Computed values

compound & space group & method & result \\
\hline
Eu6UO12 & R-3, No. 148 & r2SCAN meta-GGA & unit cell volume (hexagonal axes) 847.6 Å³; number of atoms in the cell 57 \\
CdHg4SSe4 & I-4m2, No. 119 & PET-OMAD-S (machine-learned potential) & volume of the unit cell (20 atoms) 559.0 Å³ \\
KSn2Se4 & Cm, No. 8 & r2SCAN+rVV10 & volume of the unit cell 903.6 Å³; number of formula units Z 4; volume per atom 32.27 Å³ \\
LiOH & Ama2, No. 40 & MACE-MPA-0 (machine-learned potential) & unit cell volume 99.99 Å³; number of formula units Z 4 \\
CrRh6Ga5 & Cmmm & r2SCAN meta-GGA & unit-cell volume (24 atoms) 325.9 Å³; volume per atom 13.58 Å³ \\
Na4Cr3NiO8 & P2/m, No. 10 & PBE+U & unit-cell volume 170.6 Å³; number of atoms in the cell 16 \\
MgNiP & F-43m, No. 216 & r2SCAN meta-GGA & unit cell volume 172.0 Å³; number of formula units Z 4 \\
B2Al3N3P2 & R3m, No. 160 & optPBE-vdW & unit cell volume (hexagonal axes, 30 atoms) 349.7 Å³; volume per atom 11.66 Å³ \\
WNi & P4/mmm, No. 123 & r2SCAN meta-GGA & conventional cell volume 26.25 Å³; number of formula units Z 1 \\
L21 TaNi2Al & - & EAM (force field) & unit-cell volume (16 atoms) 219.1 Å³ \\
Mg2PtIrO8 & Cmmm, No. 65 & r2SCAN meta-GGA & volume of the conventional unit cell (Z = 2) 261.4 Å³; volume per atom 10.89 Å³ \\
ZrNiIn2 & Cmcm & r2SCAN meta-GGA & conventional cell volume 300.0 Å³; number of formula units Z 4 \\
In2Al3NSb4 & R3m, No. 160 & DFT (PBEsol) & unit cell volume (hexagonal axes) 817.4 Å³; number of atoms in the cell 30 \\
Ba7H12 & P-6, No. 174 & r2SCAN meta-GGA & volume of the unit cell (19 atoms) 376.6 Å³; volume per atom 19.82 Å³ \\
VIr4Ge3 & I4/mmm, No. 139 & DFT (PBEsol) & unit cell volume 225.8 Å³; number of atoms in the cell 16 \\
Cd5SeTe4 & Imm2, No. 44 & Stillinger-Weber (force field) & unit cell volume 652.8 Å³; number of formula units Z 2; volume per atom 32.64 Å³ \\
BiSb3Se6 & Pm & SCAN+rVV10 & cell volume 277.1 Å³; number of formula units Z 1 \\
ordered GaAs0.6Sb0.4 & Cm, No. 8 & PET-OMAD-S (machine-learned potential) & volume of the conventional unit cell 498.0 Å³; number of atoms in the cell 20; volume per atom 24.90 Å³ \\
AgBiSBr2 & Cmcm & PET-OMAD-S (machine-learned potential) & cell volume (20 atoms) 503.2 Å³ \\
Mg2ZnO3 & P-3m1, No. 164 & revPBE+U+D4 & unit cell volume (12 atoms) 135.6 Å³; volume per atom 11.30 Å³ \\
SnSi & F-43m & PET-MAD-S 1.6+D3(BJ) (machine-learned potential) & unit cell volume 216.2 Å³; number of atoms in the cell 8 \\
Zr2TiMo3N6 & P312, No. 149 & HSE06 hybrid DFT & conventional cell volume (12 atoms) 125.4 Å³; volume per atom 10.45 Å³ \\
Sr5Ta4O15 & P-3m1 & MACE-MPA-0 (machine-learned potential) & cell volume (24 atoms) 331.7 Å³; volume per atom 13.82 Å³ \\
MgAl2O4 spinel & Fd-3m & DFT (PBE) & unit cell volume 544.9 Å³; number of atoms in the cell 56 \\
Sr3SeTe2 & P-3m1, No. 164 & MACE-MPA-0 (machine-learned potential) & volume of the unit cell (6 atoms) 213.9 Å³ \\
ZrTiS4Br4 & C2, No. 5 & rev-vdW-DF2 & unit cell volume 505.4 Å³; number of formula units Z 2 \\
Hf2NbCN & R3m, No. 160 & DFT (PBEsol) & cell volume (hexagonal axes, 15 atoms) 201.9 Å³; volume per atom 13.46 Å³ \\
ScRu2P2 & I4/mmm & MACE-MPA-0 (machine-learned potential) & unit cell volume (Z = 2) 149.5 Å³ \\
Pd2CuAu2 & C2/m, No. 12 & r2SCAN meta-GGA & cell volume V 306.8 Å³; number of formula units Z 4; volume per atom 15.34 Å³ \\
Ba2ZrTaO6 & Fm-3m & r2SCAN meta-GGA & conventional cell volume 571.2 Å³; number of formula units Z 4 \\
LiZn2PSe & R3m, No. 160 & r2SCAN+rVV10 & unit cell volume (hexagonal axes) 273.4 Å³; number of formula units Z 3; volume per atom 18.23 Å³ \\
zinc blende AlP & - & RPBE & cell volume (Z = 4) 168.3 Å³ \\